{"formula": "Cd3Zn4Se7", "sg": "R3m", "case": "-1% biaxial strain in the (0001) plane", "xc": "HSE06 hybrid DFT", "calculated band gap [eV]": 1.70}
{"formula": "La2MgPd4P3", "sg": "P-4m2", "xc": "r2SCAN meta-GGA", "calculated band gap [eV]": 0.00}
{"formula": "RhNi2Ag3", "sg": "P4/mmm", "case": "cell parameters taken from RhNi2Zn3", "xc": "HSE06 hybrid DFT", "calculated band gap [eV]": 0.00}
{"formula": "Ca2Co2GeN", "sg": "Immm", "xc": "r2SCAN meta-GGA", "calculated band gap [eV]": 0.00}
{"formula": "MgCd2WN4", "sg": "I-42m", "xc": "evGW@r2SCAN", "calculated band gap [eV]": 2.39}
{"formula": "Cs2AgAsTe4", "sg": "Fddd", "xc": "r2SCAN+rVV10", "calculated band gap [eV]": 0.00}
{"formula": "barium aluminum niobate", "sg": "Fm-3m", "xc": "WC", "calculated band gap [eV]": 3.00}
{"formula": "barium platinate", "sg": "C2/m", "xc": "HSE06 hybrid DFT", "calculated band gap [eV]": 3.54}
{"formula": "Al7As2Sb5", "sg": "R3m", "case": "-2% uniaxial strain along [11-20]", "xc": "HSE06 hybrid DFT", "calculated band gap [eV]": 1.05}
{"formula": "W3SiGe5", "sg": "C2", "case": "+1.8% shear strain between [001] and [010]", "xc": "r2SCAN meta-GGA", "calculated band gap [eV]": 0.00}
{"formula": "Y5Ir2", "case": "slab model of the (001) surface, roughly 7 angstroms thick", "xc": "HSE12+SOC", "calculated band gap [eV]": 0.00}
{"formula": "C11H12O3", "sg": "C2", "xc": "HSE06 hybrid DFT", "calculated band gap [eV]": 3.66}
{"formula": "K2SiS4", "sg": "C2/m", "xc": "HSE06 hybrid DFT", "calculated band gap [eV]": 3.42}
{"formula": "xenon", "sg": "P63/mmc", "xc": "DD-PBE0", "calculated band gap [eV]": 10.12, "expt.": "Xe (fcc, Fm-3m): band gap 9.3 eV"}
{"formula": "CuPt-ordered In2AsP", "xc": "HSE06 hybrid DFT", "calculated band gap [eV]": 0.83}
{"formula": "wurtzite ZnS", "sg": "P63mc", "xc": "BLYP", "calculated band gap [eV]": 1.80, "expt.": "band gap 3.91 eV (2H, 2 K, gap at Gamma)"}
{"formula": "hydrogen bromide phase III", "case": "+2.4% equibiaxial strain in (001), other strain components zero", "xc": "r2SCAN+D3(BJ)", "calculated band gap [eV]": 5.29}
{"formula": "CrPt2Ni2", "sg": "C2/m", "case": "cell parameters taken from WPt2Ni2", "xc": "PBEsol+DMFT", "calculated band gap [eV]": 0.00}
{"formula": "antiperovskite Li3HTe", "xc": "HSE06 hybrid DFT", "calculated band gap [eV]": 3.62}
{"formula": "C10H12As2O4", "sg": "P-1", "xc": "HSE06+D3", "calculated band gap [eV]": 5.01}
{"formula": "KHBr2", "sg": "I4/mcm", "case": "[001]–[100] shear strain: +4.5%", "xc": "optB88-vdW", "calculated band gap [eV]": 4.89}
{"formula": "lanthanum(III) tungstate", "sg": "C2/c", "xc": "HSE06 hybrid DFT", "calculated band gap [eV]": 5.35}
{"formula": "Rb2CuHgCl6", "sg": "I4/mmm", "xc": "r2SCAN+rVV10", "calculated band gap [eV]": 0.74}
{"formula": "W2MoSe4Te2", "sg": "P3m1", "case": "-0.75% biaxial strain in the (0001) plane", "xc": "HSE06+D3", "calculated band gap [eV]": 1.02}